Calculated properties

With r2SCAN, we obtain for YCu2Ga2 in I4/mmm a total magnetic moment per formula unit of 0.00 μB.

With r2SCAN+U+rVV10, we obtain for K2CoI4 in P21 a net magnetic moment per f.u. of 0.00 μ_B.

Calculations on Li7Pt4SnSb3 in R3m with r2SCAN yield a total spin moment of 0.00 μB/formula unit.

Calculations on Cs2KCuF6 in Fm-3m with PBEsol+U+SOC (remark: other calculations of this phase find no net moment) yield a net moment of 2.00 μB/formula unit.

With r2SCAN+U, we obtain for YbNiO3 in P21/c a magnetic moment of 0.00 μB/formula unit.

With OFR2, we obtain for CrRu5Si4 in P4/mmm (remark: not the ground state) a net magnetic moment of 2.45 μB/formula unit.

With r2SCAN, we obtain for SrLaPt2Sb2 in Imm2 a magnetic moment of 0.00 μB/formula unit.

With r2SCAN, we obtain for KCuAsO4 in I-4 a magnetic moment of 1.00 μB/formula unit.

Calculations on millerite (NiS) with revPBE yield a magnetic moment of 0.00 μB per formula unit.

With r2SCAN, we obtain for RaBa2SrCe4As8 in C2/m a total magnetic moment of 0.00 μB/formula unit.

Calculations on CrP2N5 in P-1 with r2SCAN+rVV10 (remark: the magnetic order is undecided) yield a total spin moment of 1.33 μB per formula unit.

Calculations on BiCrO3 in R3c with r2SCAN yield a magnetic moment of 0.00 μB per formula unit.